| crystal | symmetry | theory | result |
|---|---|---|---|
| Ti5S4 | #87 | PBEsol | conventional cell volume (Z = 2) 286.0 Å³ |
| ZrV8W3 | #156 | r2SCAN | conventional cell volume (Z = 1) 175.6 Å³ |
| K2NiF6 | Fm-3m | PET-OMat-S (machine-learned potential) | conventional cell volume (36 atoms) 561.6 Å³ |
| Nb2VNi | Ama2 | HSE06 | conventional cell volume 238.1 Å³; number of formula units Z 4 |
| Cd3GeN | #221 | N12 | conventional cell volume 93.52 Å³; number of formula units Z 1 |
| indium titanate | #62 | HSE06 | conventional cell volume 378.2 Å³; number of formula units Z 4 |
| Ga4PAs2Sb | #25 | PBEsol | conventional cell volume 186.5 Å³; number of formula units Z 1 |
| Nb3ZnPt4 | I4/mmm | r2SCAN | conventional cell volume 253.5 Å³; number of formula units Z 2; volume per atom 15.84 Å³ |
| cobalt pernitride | #58 | CHGNet 0.3.0 (machine-learned potential) | conventional cell volume 46.88 Å³; number of formula units Z 2 |
| Ta2NbCN2 | #6 | AM05 | conventional cell volume (6 atoms) 69.12 Å³; volume per atom 11.52 Å³ |
| Mg2AlTaO6 | #146 | HSE06 | conventional cell volume (hexagonal axes) 300.6 Å³; number of formula units Z 3; volume per atom 10.02 Å³ |
| ScTiN2 | P4/mmm | SevenNet-0 (machine-learned potential) | conventional cell volume 127.2 Å³; number of formula units Z 3 |
| NaCaScF6 | P3 | r2SCAN | conventional cell volume (9 atoms) 100.5 Å³; volume per atom 11.16 Å³ |
| magnesium metagermanate | #12 | rigid-ion Morse (force field) | conventional cell volume (Z = 4) 214.1 Å³ |
| KTlO | #12 | r2SCAN | conventional cell volume 281.6 Å³; number of formula units Z 4 |
| InGaO3 | #148 | PBEsol | conventional cell volume (hexagonal axes) 335.8 Å³; number of atoms in the cell 30 |
| Si3Ge | #225 | vdW-DF-cx | conventional cell volume 259.7 Å³; number of formula units Z 4 |
| Sr2Li2AlSn | #186 | SevenNet-l3i5 (machine-learned potential) | conventional cell volume 340.0 Å³; number of atoms in the cell 12; volume per atom 28.33 Å³ |
| manganese distannide | #140 | r2SCAN | conventional cell volume 253.9 Å³; number of formula units Z 4 |
| Sc3Fe | #63 | r2SCAN | conventional cell volume 332.8 Å³; number of formula units Z 4; volume per atom 20.80 Å³ |
| MgRhPt6 | P4/mmm | r2SCAN | conventional cell volume (8 atoms) 120.9 Å³ |
| Ge3Si3N8 | R-3m | PBEsol | conventional cell volume (hexagonal axes) 383.0 Å³; number of atoms in the cell 42; volume per atom 9.120 Å³ |
| HfZr4In | #65 | rev-vdW-DF2 | conventional cell volume 270.3 Å³; number of formula units Z 2 |
| MgZnCl4 | #10 | SevenNet-0+D3(BJ) (machine-learned potential) | conventional cell volume 131.7 Å³; number of atoms in the cell 6 |
| Mg3In2Si3 | #71 | r2SCAN | conventional cell volume (Z = 2) 316.3 Å³ |
| cubic silicon hexaboride | - | HSE06 | conventional cell volume (7 atoms) 69.65 Å³ |
| AgCu8 | #12 | MACE-MPA-0 (machine-learned potential) | conventional cell volume (Z = 2) 229.3 Å³ |
| AgAuNb4Br4F24 | #2 | rev-vdW-DF2 | conventional cell volume (Z = 1) 599.8 Å³ |
| arsenic | #166 | PBE+D3 | conventional cell volume (hexagonal axes, 3 atoms) 60.42 Å³ |
| HfZr2TiS8 | #121 | SevenNet-0+D3(BJ) (machine-learned potential) | conventional cell volume 471.3 Å³; number of formula units Z 2; volume per atom 19.64 Å³ |
| MnFe8Pt | #65 | PET-OMat-S (machine-learned potential) | conventional cell volume 246.3 Å³; number of formula units Z 2 |
| MgHgSn2P4 | #82 | HSE06+D3 | conventional cell volume 385.9 Å³; number of formula units Z 2 |